Computed values

Cl8O2Si3 in Pnma, #62 by r2SCAN+rVV10 -> field gradient Vzz (O) 9.73 ×10²¹ V/m², field gradient's asymmetry (O) 0.17, quadrupole coupling size (O) 6.02 MHz, highest NQR line (O) 1.80 MHz